Calculated properties

Within DFT (PBEsol), a neutral Ag vacancy (site 2 of 2) in Ag3Sn (space group I4/mmm) (32-atom cell, Ag-rich) (remark: doubtful) is found to have a defect formation energy of 0.35 eV.

Within PET-OMat-S (machine-learned potential), a Co_Zn (q = 0) center in ScCo4Zn (space group F-43m, #216) (24-atom supercell, referenced to the pure elements) is found to have a defect formation energy of 0.68 eV.

Within r2SCAN meta-GGA, a neutral Sn vacancy in Ni2ZrSn (space group Fm-3m) (Sn-rich) (remark: ends as Ni on Sn's site beside a vacancy of Ni) is found to have a defect formation energy of 1.51 eV.

An Al_Ir (q = 0) center in IrCuAl6 (space group P4/mmm, #123) (32-atom supercell, referenced to the pure elements) was studied in DFT (PBEsol), where its defect formation energy equals 1.58 eV.

Within r2SCAN meta-GGA, a neutral Sc vacancy in ScGa (space group Cmcm) (Sc-rich) is found to have a defect formation energy of 3.29 eV.

Within PET-OMat-S (machine-learned potential), a neutral Mn-on-Nb antisite (next to 12 Mn, 3 Nb and 1 W) in Nb3WMn8 (space group P3m1) (36-atom cell, from the pure elements) is found to have a defect formation energy of 0.45 eV.

Within r2SCAN meta-GGA, a V_Mn (q = 0) center in Pt2MnSi (space group Cmcm, #63) (μ_Mn at the Mn-rich limit) is found to have a defect formation energy of 1.95 eV.

Within r2SCAN+rVV10, a V_Sr (q = 0) center in Li9SrPd3 (space group C2/m, #12) (μ_Sr at the Sr-rich limit) is found to have a defect formation energy of 1.06 eV.

Within r2SCAN+rVV10, a V_Sb (q = 0) center in RbSbS2 (space group P-1, #2) (2i site at (0.31, 0.42, 0.85), Sb-rich conditions) is found to have a defect formation energy of 2.44 eV.

A neutral O vacancy in YMn3Al4O12 (space group Im-3) (O-rich) was studied in r2SCAN+U, where its defect formation energy equals 5.12 eV.

A V_Ti (q = 0) center in SrTiF5 (space group C2/c, #15) (28-atom supercell, referenced to the pure elements) was studied in DFT (PBEsol), where its defect formation energy equals 2.76 eV.

A C_i (q = 0) center in HfMn4Ga (space group F-43m, #216) (24-atom supercell, referenced to the pure elements) was studied in SevenNet-l3i5 (machine-learned potential), where its defect formation energy equals 0.84 eV.

A V_Se (q = 0) center (2-fold site) in InGaSe3 (space group C2/m, #12) (30-atom supercell, referenced to the pure elements) was studied in DFT-LDA (remark: doubtful: it includes the strain energy of another functional's geometry), where its defect formation energy equals 2.17 eV.

A V_Ga (q = 0) center (site 1 of 6) in Ga3AlAs4 (space group P3m1, #156) (48-atom supercell, referenced to the pure elements) was studied in r2SCAN meta-GGA, where its defect formation energy equals 3.79 eV.

A V_C (q = 0) center (site 4 of 5) in HfNb3WC5 (space group R3m, #160) (40-atom supercell, referenced to the pure elements) was studied in SevenNet-l3i5 (machine-learned potential), where its defect formation energy equals -0.43 eV.

Within PET-MAD-S 1.6 (machine-learned potential), a V_Nb (q = 0) center in NbAuAl (space group I4mm, #107) (27-atom supercell, referenced to the pure elements) is found to have a defect formation energy of 1.53 eV.

A neutral Cs vacancy in CsGaSe2 (space group C2) (32-atom cell, from the pure elements) was studied in DFT-LDA (remark: doubtful: it includes the strain energy of another functional's geometry), where its defect formation energy equals 3.77 eV.

A V_Zn (q = 0) center in WRu2Zn (space group Fm-3m, #225) (32-atom supercell, referenced to the pure elements) was studied in vdW-DF3-opt1 (remark: doubtful: it includes the strain energy of another functional's geometry), where its defect formation energy equals 2.06 eV.

A Mg_In (q = 0) center (next to 1 Al, 4 In and 7 Mg) in Mg5In6Al (space group Immm, #71) (36-atom supercell, referenced to the pure elements) was studied in r2SCAN meta-GGA, where its defect formation energy equals 0.02 eV.

Within r2SCAN meta-GGA, a V_Ag (q = 0) center (site 3 of 3) in Ca4Ag3Bi8 (space group P-4m2, #115) (30-atom supercell, referenced to the pure elements) (remark: doubtful: it includes the strain energy of another functional's geometry) is found to have a defect formation energy of 0.07 eV.

An Y_i (q = 0) center in Mg2Y3 (space group P4/mmm, #123) (40-atom cell, Y-rich growth conditions) was studied in r2SCAN meta-GGA, where its defect formation energy equals 2.49 eV.

Within DFT (PBEsol), a neutral Ag vacancy in Pd6Ag2Ge (space group P-62m) (27-atom cell, from the pure elements) is found to have a defect formation energy of 1.47 eV.

A V_Ca (q = 0) center (next to 3 Au and 4 Pt) in Ca2PtAu (space group Amm2, #38) (24-atom supercell, referenced to the pure elements) was studied in GAM (remark: doubtful: it includes the strain energy of another functional's geometry), where its defect formation energy equals 1.97 eV.

A V_O (q = 0) center in FrAsTeO6 (space group P312, #149) (27-atom supercell, referenced to the pure elements) was studied in SCAN+rVV10 (remark: doubtful: it includes the strain energy of another functional's geometry), where its defect formation energy equals 2.44 eV.